Q: What does r²SCAN give for Mg3B4O in P-3m1?
A: The rigidity modulus is 125 GPa and the Young's modulus (Y) is 296 GPa.

Task: estimate the r²SCAN+rVV10 result for AlAsO3 in R-3.
Answer: rigidity modulus 37.5 GPa, Young's modulus (Y) 92.3 GPa, Poisson's ratio 0.23, ρ_calc 4.04 g cm⁻³, bulk modulus 28.5 GPa and universal anisotropy 14

Task: estimate the r²SCAN result for Sc2As in P4/nmm.
Answer: rigidity modulus 62 GPa and Young's modulus (Y) 152 GPa

Q: What does r²SCAN give for intermetallic IrCuZnGa in I-4m2?
A: The rigidity modulus is 59.8 GPa, the Young's modulus (Y) is 162 GPa, the Poisson's ratio is 0.35, the ρ_calc is 12.2 g cm⁻³, the bulk modulus is 185 GPa and the universal anisotropy is 0.97.

Task: estimate the r²SCAN result for Sr2YbSi3O9 in C2/c.
Answer: rigidity modulus 45 GPa and Young's modulus (Y) 114 GPa

Task: estimate the r²SCAN result for calcium manganese zinc phosphide (CaMnZnP) in P4/nmm.
Answer: rigidity modulus 23.0 GPa, Young's modulus (Y) 59.8 GPa, Poisson's ratio 0.30, ρ_calc 3.96 g cm⁻³, bulk modulus 49.4 GPa and universal anisotropy 0.92

Task: estimate the r²SCAN result for Gd8Sc8W7TeO48 in P1.
Answer: rigidity modulus 80 GPa and Young's modulus (Y) 206 GPa

Task: estimate the r²SCAN+U result for BaV10O17 in C2/c.
Answer: rigidity modulus 90 GPa and Young's modulus (Y) 230 GPa

Task: estimate the r²SCAN result for intermetallic Ti2Ir2Sn in P4/mbm.
Answer: rigidity modulus 73.5 GPa, Young's modulus (Y) 196 GPa, Poisson's ratio 0.33, ρ_calc 12 g cm⁻³, bulk modulus 191 GPa and universal anisotropy 0.64

Q: What does r²SCAN give for copper tin germanide (Cu5SnGe) in P4/mmm?
A: The rigidity modulus is 37.6 GPa, the Young's modulus (Y) is 102 GPa, the Poisson's ratio is 0.36, the ρ_calc is 8.41 g cm⁻³, the bulk modulus is 121 GPa and the universal anisotropy is 0.83.

Q: What does r²SCAN+rVV10 give for Sr3NbAs3O in Pnma?
A: The rigidity modulus is 23.1 GPa, the Young's modulus (Y) is 60.0 GPa, the Poisson's ratio is 0.30, the ρ_calc is 4.48 g cm⁻³, the bulk modulus is 48.5 GPa and the universal anisotropy is 0.88.

Q: What does r²SCAN+rVV10 give for intermetallic Li2TlBi in R-3m?
A: The rigidity modulus is 22 GPa and the Young's modulus (Y) is 53 GPa.

Q: What does r²SCAN give for intermetallic MnPt3Cu in Cmcm?
A: The rigidity modulus is 79.6 GPa, the Young's modulus (Y) is 212 GPa, the Poisson's ratio is 0.33, the ρ_calc is 16.4 g cm⁻³, the bulk modulus is 207 GPa and the universal anisotropy is 0.71.

Task: estimate the r²SCAN+rVV10 result for C14H12F2MgO6 in P2_1/c.
Answer: rigidity modulus 7.2 GPa, Young's modulus (Y) 19.0 GPa, Poisson's ratio 0.32, ρ_calc 1.65 g cm⁻³, bulk modulus 15.5 GPa and universal anisotropy 2.9

Task: estimate the r²SCAN result for Y2Cu2Sn in Cmmm.
Answer: rigidity modulus 33.8 GPa, Young's modulus (Y) 88.7 GPa, Poisson's ratio 0.31, ρ_calc 6.63 g cm⁻³, bulk modulus 77.8 GPa and universal anisotropy 0.61

Task: estimate the r²SCAN+U result for Mn3O2(BO3) in P2/m.
Answer: rigidity modulus 51.4 GPa, Young's modulus (Y) 140 GPa, Poisson's ratio 0.36, ρ_calc 4.57 g cm⁻³, bulk modulus 162 GPa and universal anisotropy 1.9